Simulation summary

inverse perovskite Sr3PbO / RPBE (remark: +4.04 eV on another face) / adsorption energy of C by RPBE: 3.75 eV